Simulation summary

According to HSE06 hybrid DFT, CsRb5ZnFeO5 (space group Cm) has a computed bandgap of 2.4 eV. According to HSE06 hybrid DFT, AuS₂O₆F₂ (space group P-1, no. 2) has a computed bandgap of 2.6 eV. According to GGA-PBEsol, Ta₃Mo₂ (space group I4/mmm, no. 139) has a computed bandgap of 0.0 eV. At the r2SCAN meta-GGA level, Sc3RhPt2 (space group Cmmm) shows a computed bandgap of 0.0 eV.